First-principles data

H₆Li₂O₆Pb (space group P2₁/c, monoclinic)
functional: r2SCAN meta-GGA
E_above_hull: 0.0 meV/atom
cohesive energy (E_coh): 3.76 eV atom⁻¹
mass density: 4.00 g/cm^3
formation energy with SOC: -1.276 eV atom⁻¹

CAS2 (space group P3̄c1, trigonal)
functional: r2SCAN meta-GGA
high-frequency relative permittivity: 2.53
lattice contribution to the permittivity ε_latt: 3.62
index of refraction (n): 1.59
optical anisotropy Δn: 0.006
sub-gap reflectivity R: 0.052
electronic contribution to the polarizability: 13.4 Å³ per formula unit
measured: CaAl2Si2O8 (anorthite, P-1): refractive index 1.585 (at 589 nm, average over directions), size of the birefringence 0.013 (at 589 nm, approximate value)